Q: What does OFR2 give for Hf2TaRu (P4/mmm)?
A: The unit-cell volume is 72.18 Å³ and the number of atoms in the cell is 4.

Q: What does r2SCAN+D4 give for PtAl2V2Te7 (R3m)?
A: The unit-cell volume (hexagonal axes) is 1006 Å³, the number of formula units Z is 3 and the volume per atom is 27.94 Å³.

Q: What does DFT-PBEsol give for rocksalt PbSe (Fm-3m)?
A: The unit-cell volume (8 atoms) is 227.5 Å³.

Q: What does DFT (r2SCAN) give for CuHfF2 (I-4)?
A: The unit-cell volume (Z = 40) is 2094 Å³.

Q: What does PET-OMAD-S (machine-learned potential) give for L12 TaRh3?
A: The unit-cell volume (Z = 1) is 56.77 Å³.

Q: What does r2SCAN+U give for TiO2-II?
A: The unit-cell volume is 123.1 Å³ and the number of atoms in the cell is 12.

Q: What does r2SCANh give for YInO3 (P6_3cm)?
A: The unit-cell volume is 417.3 Å³ and the number of formula units Z is 6.

Q: What does DFT (r2SCAN) give for cubic spinel CuRh2O4?
A: The unit-cell volume (56 atoms) is 618.1 Å³.

Q: What does r2SCAN+rVV10 give for CaMgSn (Pnma)?
A: The unit-cell volume is 319.7 Å³ and the number of atoms in the cell is 12.

Q: What does DFT-PBEsol give for HfTiSi2 (Pmc2_1)?
A: The unit-cell volume is 126.2 Å³ and the number of formula units Z is 2.

Q: What does r2SCAN+rVV10 give for InTa3Se6 (P6_3/mcm)?
A: The unit-cell volume is 496.8 Å³ and the number of atoms in the cell is 20.

Task: estimate the DFT (r2SCAN) result for Ce2PtSi2 (C2/m).
Answer: unit-cell volume (20 atoms) 451.2 Å³

Q: What does r2SCAN+U give for Mg3NiO4 (I4/mmm)?
A: The unit-cell volume (Z = 2) is 148.2 Å³.

Q: What does r2SCAN+U give for Ta2MoO6 (C2/m)?
A: The unit-cell volume is 240.3 Å³ and the number of atoms in the cell is 18.

Task: estimate the PBE+D3(BJ) result for MgCdS2 (P3m1).
Answer: unit-cell volume 94.48 Å³ and number of formula units Z 1

Q: What does SOGGA give for SrAg3 (Pnma)?
A: The unit-cell volume (Z = 4) is 358.5 Å³ and the volume per atom is 22.40 Å³.